First-principles data

| Formula | Space group | Functional | Result |
|---|---|---|---|
| NiCo5B2 | C2 | r2SCAN | volume of the unit cell (Z = 4) 294.0 Å³; volume per atom 9.189 Å³ |
| AlBN2 | P3m1 | PBEsol | cell volume 32.84 Å³; number of atoms in the cell 4 |
| B3As2Sb | P-4m2 | PET-MAD-S 1.6 (machine-learned potential) | volume of the conventional unit cell 181.4 Å³; number of atoms in the cell 12; volume per atom 15.11 Å³ |
| Pt9GdMg2 | R-3m | PET-OMat-S (machine-learned potential) | conventional cell volume (hexagonal axes, 36 atoms) 647.2 Å³ |
| ZnCuEuP2 | P3m1 | r2SCAN | unit-cell volume 92.70 Å³; number of atoms in the cell 5; volume per atom 18.54 Å³ |
| In3Nb2HfTi6 | Cmmm | PET-OMat-S (machine-learned potential) | cell volume (Z = 2) 454.7 Å³ |
| Ag3Cl2F | I4/mmm | PET-MAD-S 1.6 (machine-learned potential) | volume of the conventional unit cell 232.7 Å³; number of formula units Z 2 |
| NbCr2O8 | C2/m | r²SCAN+rVV10 | unit-cell volume 298.8 Å³; number of formula units Z 2 |
| GaIn2Sb3 | Imm2 | PBE+rVV10L | unit cell volume (12 atoms) 403.3 Å³ |
| Sc4SrBaO8 | P-31m | r2SCAN | volume of the unit cell (14 atoms) 234.3 Å³; volume per atom 16.74 Å³ |
| Mg3Lu4Al | P4/mmm | r2SCAN | unit cell volume 195.8 Å³; number of atoms in the cell 8 |
| BiTeCl | P6_3mc | HSE06+D3 | volume of the unit cell 187.0 Å³; number of atoms in the cell 6; volume per atom 31.16 Å³ |
| Ag6RbCsTe4 | C2/m | HSE06 | cell volume 955.9 Å³; number of atoms in the cell 24 |
| Hf2CTe | R3m | r2SCAN | conventional cell volume (hexagonal axes) 210.4 Å³; number of formula units Z 3 |
| BiPb2Ba | P4/mmm | r2SCAN | unit-cell volume (4 atoms) 135.2 Å³ |
| GaInSiO4 | C2/m | PBEsol | unit cell volume 402.4 Å³; number of atoms in the cell 28; volume per atom 14.37 Å³ |